NbFe3B2 (Cmmm) by DFT-r2SCAN -> formation energy -0.16 eV per atom
BeB₂O₄ (Cc) by r²SCAN+U -> formation energy -2.77 eV per atom
barium copper oxide BaCuO₂ (Cmcm) by DFT-r2SCAN -> formation energy -1.86 eV per atom
PaPbNS₂ (P4/nmm) by r²SCAN+rVV10 -> formation energy -1.50 eV per atom
B₇N₅P₂ (R3m) by DFT-r2SCAN -> formation energy -0.64 eV per atom
intermetallic Y₂Pt₁₀Al₃Ga (Amm2) by DFT-r2SCAN -> formation energy -1.09 eV per atom
SnAs₄Se₇ (P-3m1) by DFT (LDA) -> formation energy -0.17 eV per atom
Ta2Mo2CN (P-3m1) by DFT-PBEsol -> formation energy -0.46 eV per atom
AuGeAs₂ (C2/m) by DFT-r2SCAN -> formation energy 0.06 eV per atom
nickel vanadium selenide Ni₂VSe₄ (C2/m) by DFT-r2SCAN -> formation energy -0.55 eV per atom
intermetallic Ca₂LaRu (Cmcm) by r²SCAN+rVV10 -> formation energy -0.09 eV per atom
intermetallic Sc₂AgCu₂ (I4/mmm) by SOGGA (remark: doubtful: it includes the strain energy of another functional's geometry) -> formation energy -0.22 eV per atom
intermetallic ScPt₂Cu (P4/mmm) by PET-OMAD-S (machine-learned potential) -> formation energy -0.90 eV per atom
cadmium nickel gallium oxide CdNiGa₄O₈ (R3m) by r²SCAN+U -> formation energy -1.90 eV per atom
Cu₂LaBa₂TlO₇ (Pmm2) by r²SCAN+U -> formation energy -2.11 eV per atom
RbNa2CeCl6 (R3) by r²SCAN+U -> formation energy -2.35 eV per atom
lithium dysprosium neptunium oxide Li₂DyNpO₆ (R-3) by DFT-r2SCAN -> formation energy -2.88 eV per atom
BaY₀.₅La₁.₅PdO₅ (P4/mbm), random solid solution by DFT-r2SCAN -> formation energy -2.90 eV per atom
Zr₆CuBi₆S₁₉Cl₅ (P2₁/m) by r²SCAN+rVV10 -> formation energy -1.21 eV per atom
SrMg3Pd2 (P6/mmm) by DFT-r2SCAN -> formation energy -0.50 eV per atom
strontium tin oxide Sr₉Sn₃O₂ (P-3m1) by DFT-r2SCAN -> formation energy -1.32 eV per atom
CePd2In8 (C2/m) by PET-OMat-S (machine-learned potential) -> formation energy -0.32 eV per atom
RbCdBiBrCl5 (P1) by PET-OMAD-S (machine-learned potential) -> formation energy -1.28 eV per atom
barium lanthanum manganese sulfide BaLa₂MnS₅ (I4/mcm), moments aligned ferromagnetically by DFT-PBEsol -> formation energy -1.89 eV per atom
chromium tungsten sulfide CrW₃S₈ (P-6m2) by r²SCAN+rVV10 -> formation energy -0.86 eV per atom
strontium lithium antimonide SrLiSb (P-6m2) by PET-OMat-S (machine-learned potential) -> formation energy -0.86 eV per atom
Ta48PdSi15 (P1) by DFT-r2SCAN -> formation energy -0.45 eV per atom
yttrium iridium silicide YIr₂Si (I4₁/amd) by DFT-r2SCAN -> formation energy -1.11 eV per atom
NbBr₂Cl₂ (Immm) by r²SCAN+rVV10 -> formation energy -1.35 eV per atom
silver lead indium bromide Ag₂PbInBr₈ (P2/m) by r²SCAN+rVV10 -> formation energy -0.70 eV per atom
lithium actinium manganese oxide LiAc₂MnO₆ (Fm-3m) by r²SCAN+U -> formation energy -2.86 eV per atom
scandium tin telluride Sc₂SnTe (I-42d) by DFT-PBEsol -> formation energy -0.33 eV per atom